{"compound": "Ti₄NbN₄", "space_group": "I4/m", "system": "neutral Nb vacancy defect, 36-atom host supercell", "method": "HSE", "mean density of states in a window of roughly ±0.4 eV centred on EF [states/eV per atom]": 0.298}
{"compound": "Nb₄WCr₃N₄", "space_group": "Amm2", "method": "HSE", "mean density of states in a window of roughly ±0.4 eV centred on EF [states/eV per atom]": 0.280}
{"compound": "NbPd₁₄Al", "space_group": "P4/mmm", "system": "neutral Nb antisite on the Pd site (site 5 of 5), 32-atom host supercell", "method": "GGA-PBEsol", "mean density of states in a window of roughly ±0.4 eV centred on EF [states/eV per atom]": 0.778}
{"compound": "ZrWMo₂S₈", "space_group": "P3m1", "method": "r²SCAN+rVV10", "mean density of states in a window of roughly ±0.4 eV centred on EF [states/eV per atom]": 0.135}
{"compound": "Mg₄AgIn₅", "space_group": "P4/mmm", "system": "neutral Mg antisite on the In site (site 1 of 3), 40-atom host supercell", "method": "r²SCAN", "mean density of states in a window of roughly ±0.4 eV centred on EF [states/eV per atom]": 0.370}
{"compound": "SnHfV₂S₈", "space_group": "P2/m", "method": "BEEF-vdW", "mean density of states in a window of roughly ±0.4 eV centred on EF [states/eV per atom]": 0.532, "DOS spin polarization near EF [%]": 72.07, "largest on-site spin moment [μB]": 1.184}
{"compound": "VCrSe₄", "space_group": "P2/m", "method": "r²SCAN", "mean density of states in a window of roughly ±0.4 eV centred on EF [states/eV per atom]": 0.510, "DOS spin polarization near EF [%]": 68.45, "largest on-site spin moment [μB]": 2.795}
{"compound": "ordered PtS₁.₅Te₀.₅", "space_group": "P1", "method": "optB88-vdW", "mean density of states in a window of roughly ±0.4 eV centred on EF [states/eV per atom]": 0.211}
{"compound": "Pt₃MoSe₆Te₂", "space_group": "Pmm2", "method": "r²SCAN+rVV10", "mean density of states in a window of roughly ±0.4 eV centred on EF [states/eV per atom]": 0.569}
{"compound": "TaRuB", "space_group": "Pmma", "system": "Nb on the Ta site (11-fold site), 1 in every 12 substituted", "method": "DFT-LDA", "remark": "doubtful: the cells may differ in a second way, such as a distortion that only some of them made, so their differences needn't come from the stated change", "mean density of states in a window of roughly ±0.4 eV centred on EF [states/eV per atom]": 0.490}
{"compound": "HfRhPdAg", "space_group": "Pmmm", "method": "DFT-LDA", "mean density of states in a window of roughly ±0.4 eV centred on EF [states/eV per atom]": 0.307}
{"compound": "Mn₂Pd₆Sn", "space_group": "P1̄", "system": "Ti on the Mn site, 1 in every 8 substituted", "method": "GGA-PBEsol", "mean density of states in a window of roughly ±0.4 eV centred on EF [states/eV per atom]": 0.568, "DOS spin polarization near EF [%]": -0.95, "net magnetic moment of the simulation cell (spin only) [μB]": 3.897, "largest on-site spin moment [μB]": 3.794}
{"compound": "Ba₄BiSe₂", "space_group": "I4₁/amd", "system": "P on the Se site, 1 in every 8 substituted", "method": "vdW-DF2", "mean density of states in a window of roughly ±0.4 eV centred on EF [states/eV per atom]": 0.635}
{"compound": "Sr₂PtAuZn₂Si₄", "space_group": "C222", "method": "r²SCAN", "mean density of states in a window of roughly ±0.4 eV centred on EF [states/eV per atom]": 0.263, "ω_max(Γ) of the simulation cell [cm^-1]": 378.9, "E_mix (ref. SrAuZnSi₂ and SrPtZnSi₂, both I4̄m2) [meV atom⁻¹]": -5.465}
{"compound": "Au₁₆Al₇Ge", "space_group": "Fmmm", "system": "closely spaced impurity pair", "method": "r²SCAN+D3(BJ)", "mean density of states in a window of roughly ±0.4 eV centred on EF [states/eV per atom]": 0.230}
{"compound": "LiPd2", "space_group": "Fd-3m", "system": "neutral Li vacancy, 24-atom cell", "method": "LAK", "mean density of states in a window of roughly ±0.4 eV centred on EF [states/eV per atom]": 0.490}
{"compound": "Ta₂VSnSe₈", "space_group": "P3m1", "system": "uniaxial strain ε = -2% along [112̄0]", "method": "BEEF-vdW", "mean density of states in a window of roughly ±0.4 eV centred on EF [states/eV per atom]": 0.478, "DOS spin polarization near EF [%]": 31.81, "largest on-site spin moment [μB]": 1.297}
{"compound": "SnPb5Si4Ge2", "space_group": "Cm", "method": "vdW-DF2", "mean density of states in a window of roughly ±0.4 eV centred on EF [states/eV per atom]": 0.123}
{"compound": "UBiTe", "space_group": "P4/nmm", "system": "neutral Te vacancy defect, 24-atom host supercell", "method": "GGA-PBEsol", "mean density of states in a window of roughly ±0.4 eV centred on EF [states/eV per atom]": 2.377, "DOS spin polarization near EF [%]": 85.72, "net magnetic moment of the simulation cell (spin only) [μB]": 22.79, "largest on-site spin moment [μB]": 2.535}
{"compound": "ZrNb₃N₄", "space_group": "P6̄m2", "system": "neutral Zr antisite on the Nb site (site 1 of 2), 32-atom host supercell", "method": "HSE", "mean density of states in a window of roughly ±0.4 eV centred on EF [states/eV per atom]": 0.184}
{"compound": "Sc₆HfZrCu₄", "space_group": "I4/mmm", "method": "SG4", "mean density of states in a window of roughly ±0.4 eV centred on EF [states/eV per atom]": 1.002, "E_mix (ref. Sc₃HfCu₂ and Sc₃ZrCu₂, both P4/mmm) [meV atom⁻¹]": -0.028}
{"compound": "Sr₄Ag", "space_group": "R3̄m", "method": "GGA-PBEsol", "mean density of states in a window of roughly ±0.4 eV centred on EF [states/eV per atom]": 1.004}
{"compound": "ScAlB4", "space_group": "Pmmm", "method": "r²SCAN", "mean density of states in a window of roughly ±0.4 eV centred on EF [states/eV per atom]": 0.198, "Voigt–Reuss–Hill shear modulus [GPa]": 150.0, "modulus of elasticity (Hill average) [GPa]": 360.2, "ω_max(Γ) of the simulation cell [cm^-1]": 964.4, "E_mix (ref. ScB₂ and AlB₂, both P6/mmm) [meV atom⁻¹]": -8.295, "ν_VRH": 0.200}
{"compound": "RhIn5", "space_group": "Pmma", "system": "Ag substituting for In (site 1 of 4), 1 in 20", "method": "HSE", "mean density of states in a window of roughly ±0.4 eV centred on EF [states/eV per atom]": 0.309}